| crystal | space group | method | result |
|---|---|---|---|
| Mg3CaBr8 | R-3m | HSE06 | theoretical direct band gap 5.37 eV; theoretical band gap in the presence of spin-orbit coupling 5.23 eV; theoretical SOC-corrected minimum direct gap 5.23 eV |
| CaZnAsO4F | C2/c | r2SCAN | theoretical direct band gap 4.16 eV |